Calculated properties

[r2SCAN meta-GGA] Ca2CuH6Li (Fm-3m): energy above the convex hull = 48 meV atom⁻¹, cohesive energy of the solid = 2.81 eV atom⁻¹, volumetric mass density = 2.77 g/cm3
[r2SCAN+rVV10] C14H10FN3O (P-1): energy above the convex hull = 272 meV atom⁻¹, cohesive energy of the solid = 5.27 eV atom⁻¹, volumetric mass density = 1.53 g/cm3
[r2SCAN+U] As2O7VZn (P21/c): energy above the convex hull = 60 meV atom⁻¹, volumetric mass density = 4.43 g/cm3
[r2SCAN+rVV10] CaCl6GeLi2 (C2/c): energy above the convex hull = 43 meV atom⁻¹, cohesive energy of the solid = 3.68 eV atom⁻¹, volumetric mass density = 2.32 g/cm3
[r2SCAN meta-GGA] KScMo2O8 (P-3m1): energy above the convex hull = 0.0 meV atom⁻¹, cohesive energy of the solid = 5.82 eV atom⁻¹, volumetric mass density = 3.22 g/cm3 [experiment: density = 3.22 g/cm³ (directly measured density)]
[r2SCAN meta-GGA] AsIrSe (Pbca): energy above the convex hull = 25 meV atom⁻¹, cohesive energy of the solid = 4.77 eV atom⁻¹, volumetric mass density = 10.57 g/cm3, DFT+SOC formation energy = -0.583 eV atom⁻¹ [experiment: AsIrSe (pyrite-type derivative): density = 10.97 g/cm³ (298 K, X-ray density)]
[r2SCAN meta-GGA] F5O2Sc3 (Pnma): energy above the convex hull = 3 meV atom⁻¹, cohesive energy of the solid = 6.36 eV atom⁻¹, volumetric mass density = 4.06 g/cm3
[r2SCAN+rVV10] Ag3CsGd2Se5 (Cmcm): energy above the convex hull = 0.0 meV atom⁻¹, cohesive energy of the solid = 4.25 eV atom⁻¹, volumetric mass density = 6.70 g/cm3
[r2SCAN+U] PbUF6 (Fm-3m): energy above the convex hull = 99 meV atom⁻¹, volumetric mass density = 4.64 g/cm3
[r2SCAN meta-GGA] O6Pb2TiZr (Cm): energy above the convex hull = 29 meV atom⁻¹, cohesive energy of the solid = 5.92 eV atom⁻¹, volumetric mass density = 7.81 g/cm3, DFT+SOC formation energy = -2.552 eV atom⁻¹
[r2SCAN+rVV10] C3H12Li2N6O7S (C2/c): energy above the convex hull = 2 meV atom⁻¹, cohesive energy of the solid = 4.34 eV atom⁻¹, volumetric mass density = 1.74 g/cm3
[r2SCAN+rVV10] Ag2CsPS4 (I222): energy above the convex hull = 14 meV atom⁻¹, cohesive energy of the solid = 3.45 eV atom⁻¹, volumetric mass density = 4.19 g/cm3